{"compound": "Ac₂S₂Te", "space_group": "P3̄m1, #164", "method": "r2SCAN", "cell volume V (Z = 1) [Å³]": 168.0, "volume per atom [Å³]": 33.60}
{"compound": "CInTi₂ MAX phase", "method": "PET-MAD-S 1.6 (machine-learned potential)", "volume of the conventional unit cell (8 atoms) [Å³]": 120.1, "volume per atom [Å³]": 15.01}
{"compound": "Ir₂Ru", "space_group": "Cmcm, #63", "method": "PBEsol", "volume of the conventional unit cell [Å³]": 165.9, "number of atoms in the cell": 12, "volume per atom [Å³]": 13.82}
{"compound": "In₄Mn₂Sc", "space_group": "I4/mmm, #139", "method": "HISS", "cell volume V [Å³]": 307.4, "number of formula units Z": 2, "volume per atom [Å³]": 21.96}
{"compound": "Co₂SnY₆", "space_group": "Immm, #71", "method": "r2SCAN", "unit cell volume [Å³]": 927.4, "number of formula units Z": 4}
{"compound": "O₃ScV", "space_group": "Pnma, #62", "method": "r²SCAN+U", "cell volume [Å³]": 206.6, "number of atoms in the cell": 20, "volume per atom [Å³]": 10.33}
{"compound": "Pd₂Sc₂Sn", "space_group": "P4/mbm, #127", "method": "r2SCAN", "cell volume V (Z = 2) [Å³]": 189.2}
{"compound": "C₁₂F₈N₄O₂", "space_group": "C2/m, #12", "method": "r²SCAN+D3(BJ)", "volume of the conventional unit cell [Å³]": 601.4, "number of atoms in the cell": 52}
{"compound": "HgPSbSn₃", "space_group": "P2₁/m, #11", "method": "PBEsol", "unit-cell volume (Z = 2) [Å³]": 316.1}
{"compound": "C₃Hf₄S", "space_group": "Cmmm, #65", "method": "SevenNet-0 (machine-learned potential)", "conventional cell volume [Å³]": 217.1, "number of formula units Z": 2}
{"compound": "VCo2B4", "space_group": "Immm", "method": "HISS", "unit cell volume (14 atoms) [Å³]": 103.7, "volume per atom [Å³]": 7.409}
{"compound": "IrK₂Nd₂O₇", "space_group": "R3̄c, #167", "method": "r2SCAN", "volume of the conventional unit cell (hexagonal axes) [Å³]": 1062, "number of atoms in the cell": 72, "volume per atom [Å³]": 14.75}
{"compound": "MnS₅Zn₄", "space_group": "P3m1, #156", "method": "MACE-MPA-0 (machine-learned potential)", "cell volume [Å³]": 411.1, "number of formula units Z": 2}
{"compound": "Ge₂IrNi₂Pt", "space_group": "P4mm, #99", "method": "PET-OMat-S (machine-learned potential)", "cell volume V (6 atoms) [Å³]": 82.00}
{"compound": "cuprite-type argentous oxide", "method": "PBE", "unit cell volume (6 atoms) [Å³]": 111.3}
{"compound": "ClIZr", "space_group": "C2/m, #12", "method": "PET-MAD-S 1.6+D3(BJ) (machine-learned potential)", "volume of the unit cell [Å³]": 322.5, "number of formula units Z": 4, "volume per atom [Å³]": 26.87}